First-principles data

rhombohedral BiBO3 (R3) by hybrid DFT (HSE06) => magnetic moment 0.00 μB per formula unit
monoclinic Hg3V2O6 (C2/m) by DFT (r2SCAN) => magnetic moment per formula unit 0.00 μB
ZrZnInAl (P4/mmm) by DFT (r2SCAN) => net magnetic moment 0.00 μB per formula unit
orthorhombic Mn2CrSbS6 (I212121) by r2SCAN+rVV10 (remark: the magnetic order is undecided) => total spin moment 3.0 μB per formula unit
Ni2Ti3O8 (C2/m) by hybrid DFT (HSE06) (remark: another spin order may be lower) => total spin moment per formula unit 4.00 μB
hexagonal LaI3 (P-6) by DFT (r2SCAN) => total magnetic moment 0.00 μB per formula unit
CaNi2CoO6 (C2/m) by DFT (r2SCAN) => magnetic moment 0.00 μB per formula unit
monoclinic Y3Fe2Ge4 (C2/m) by DFT (r2SCAN) => net moment per formula unit 0.00 μB
KSrAs (P4/nmm) by r2SCAN+rVV10 => total magnetization 0.00 μB per formula unit
cubic LaFe3O4 (Pm-3n) by TM (remark: another spin order may be lower) => total spin moment 9.34 μB/formula unit
orthorhombic Bi4O5S (Pmn21) by r2SCAN+rVV10 => total magnetic moment per formula unit 0.00 μB
monoclinic MnAg3In2 (Pm) by DFT (r2SCAN) => total spin moment per formula unit 0.00 μB
tetragonal NpAs2 (P4/nmm) by HSE12s (remark: other calculations of this phase find no net moment) => total magnetic moment per formula unit 3.06 μB
Mg3Ga4O9 (C2/m) by DFT (r2SCAN) => total spin moment 0.00 μB/formula unit
zinc-blende LiBr by r2SCAN+rVV10 => total magnetic moment per formula unit 0.00 μB
rhombohedral ReMnGe2 (R3) by DFT (r2SCAN) => total spin moment 0.00 μB/formula unit
tetragonal CoNi4Si10 (I4/m) by DFT (r2SCAN) => total magnetization 0.00 μB per formula unit
tetragonal MnNiP (P4/nmm) by WC (remark: other calculations of this phase find no net moment) => total spin moment 2.02 μB per formula unit
monoclinic ZrI4 (P2/m) by DFT (PBE) => magnetic moment 0.00 μB per formula unit
orthorhombic GdWB2 (Pmmn) by DFT (r2SCAN) => net moment per formula unit 0.00 μB
triclinic MoC4O4F6 (P-1) by r2SCAN+U+rVV10 => total magnetic moment 0.00 μB/formula unit
orthorhombic UAuSi (Pnma) by DFT (PBE) => total magnetic moment 2.89 μB/formula unit
orthorhombic PdAl16Ti7O40 (Pmm2) by hybrid DFT (HSE06) => total magnetic moment per formula unit 0.00 μB
tolbachite (CuCl2) by revTPSS (remark: it relaxed far from the starting structure; in its own antiferromagnetic order) => total spin moment 0.00 μB per formula unit